* Sr2ZrHfO6 (P4/mmm): LDA volume of the unit cell 136.2 Å³, number of formula units Z 1